Calculated properties

[HSE06] tetragonal Ti5Fe (P4/mmm, #123): density of states within about 0.2 eV of the Fermi level = 0.744 states/eV per atom, shear modulus (Hill average) = 76.29 GPa, Young's modulus (Hill average) = 193.4 GPa, elastic constant C11 = 276.7 GPa, elastic constant C12 = 58.11 GPa, elastic constant C13 = 94.34 GPa